First-principles data

Task: estimate the MACE-MPA-0 (machine-learned potential) result for KTi2PbO6 (space group C2/c, #15).
Answer: volume of the unit cell (Z = 4) 658.5 Å³

Task: estimate the r2SCAN+rVV10 result for Au2(O2)F6 (space group C2).
Answer: volume of the unit cell (120 atoms) 1834 Å³